formula, symmetry, method, remark, result
tetragonal RbMnPS4, "I4/mcm, tetragonal", r2SCAN+rVV10, -, energy above the convex hull 100 meV atom⁻¹; crystal binding energy relative to isolated atoms 3.69 eV atom⁻¹; ρ 2.36 g/cm³
Bi3AsS3, P21/m, r2SCAN+rVV10, -, energy above the convex hull 66 meV atom⁻¹; crystal binding energy relative to isolated atoms 3.12 eV atom⁻¹; ρ 6.99 g/cm³; formation energy with SOC -0.161 eV atom⁻¹
orthorhombic CeTeSe, "Immm, orthorhombic", r2SCAN+rVV10, -, energy above the convex hull 0.0 meV atom⁻¹; crystal binding energy relative to isolated atoms 4.94 eV atom⁻¹; ρ 6.52 g/cm³; formation energy with SOC -1.751 eV atom⁻¹; D(EF) with spin-orbit interaction 0.92 per eV per atom
RbCuHfTe3, P21/m, r2SCAN+rVV10, -, energy above the convex hull 0.0 meV atom⁻¹; crystal binding energy relative to isolated atoms 4.10 eV atom⁻¹; ρ 6.32 g/cm³; formation energy with SOC -0.898 eV atom⁻¹
orthorhombic NaBaP3O9, "P2_12_12_1, orthorhombic", r2SCAN, -, energy above the convex hull 0.0 meV atom⁻¹; crystal binding energy relative to isolated atoms 5.40 eV atom⁻¹; ρ 3.35 g/cm³
trigonal AlSiAsSe, "P3m1, trigonal", r2SCAN+rVV10, -, energy above the convex hull 90 meV atom⁻¹; crystal binding energy relative to isolated atoms 4.05 eV atom⁻¹; ρ 3.61 g/cm³
monoclinic Sr3In2As4, "C2/m, monoclinic", r2SCAN+rVV10, -, energy above the convex hull 60 meV atom⁻¹; crystal binding energy relative to isolated atoms 3.60 eV atom⁻¹; ρ 4.92 g/cm³
Hg2Tl6Se2S, C2/m, r2SCAN+rVV10, -, energy above the convex hull 54 meV atom⁻¹; crystal binding energy relative to isolated atoms 2.48 eV atom⁻¹; ρ 8.94 g/cm³; formation energy with SOC -0.231 eV atom⁻¹
cubic Ho3Cu3Sb4, "I-43d, cubic", r2SCAN, 4f levels left out, energy above the convex hull 0.0 meV atom⁻¹; ρ 9.05 g/cm³; formation energy with SOC -0.820 eV atom⁻¹
orthorhombic Cs3OsH7, "Fmm2, orthorhombic", r2SCAN, -, energy above the convex hull 0.0 meV atom⁻¹; crystal binding energy relative to isolated atoms 2.74 eV atom⁻¹; ρ 5.06 g/cm³; formation energy with SOC -0.325 eV atom⁻¹
Tl2InAlSe4, C2, r2SCAN+rVV10, -, energy above the convex hull 61 meV atom⁻¹; crystal binding energy relative to isolated atoms 3.45 eV atom⁻¹; ρ 6.14 g/cm³; formation energy with SOC -0.673 eV atom⁻¹
orthorhombic Y3NbO7, "C222_1, orthorhombic", r2SCAN, -, energy above the convex hull 7 meV atom⁻¹; crystal binding energy relative to isolated atoms 7.16 eV atom⁻¹; ρ 5.35 g/cm³